[GGA-PBEsol] Ir8Li3MgGe4 (I4/mmm): C33 = 304.8 GPa, C44 = 77.83 GPa, ν_VRH = 0.293, longitudinal sound speed in the polycrystalline material = 4.639 km s⁻¹, aggregate shear-wave velocity V_S = 2.512 km s⁻¹, Debye temperature Θ_D from the average sound velocity = 353.2 K
[r²SCAN] ZnBeSe2 (Cm): average Bader charge of Zn = 0.82 e, average Bader charge of Be = 1.64 e, average Bader charge of Se = -1.23 e